First-principles data

Calculations on ZnLaSbO (No. 129) with DFT-PBE yield a volume of the unit cell (Z = 2) of 174.1 Å³.
With DFT-PBEsol, we obtain for AuRb₂H₅ (No. 107) a unit cell volume of 308.4 Å³ and a number of formula units Z of 2.
With r2SCAN+rVV10, we obtain for BPS₃ (No. 148) a unit cell volume (hexagonal axes) of 573.3 Å³, a number of atoms in the cell of 30 and a volume per atom of 19.11 Å³.
With PET-OMat-S (machine-learned potential), we obtain for Mo2TiN3 (P-6m2) a volume of the unit cell of 60.09 Å³, a number of atoms in the cell of 6 and a volume per atom of 10.01 Å³.
Calculations on RuO₂ (No. 205) with DFT-HSE06 yield a volume of the conventional unit cell of 110.8 Å³, a number of atoms in the cell of 12 and a volume per atom of 9.234 Å³.
With optB88-vdW, we obtain for IrMoNbZr (No. 216) a unit cell volume of 275.1 Å³ and a number of formula units Z of 4.
Calculations on Sc₈AsPBi₆ (No. 71) with DFT-r2SCAN yield a volume of the unit cell of 806.4 Å³ and a number of atoms in the cell of 32.
With DFT-HSE06, we obtain for MgSr₂BaSi₂O₈ (No. 164) a conventional cell volume (Z = 1) of 183.7 Å³.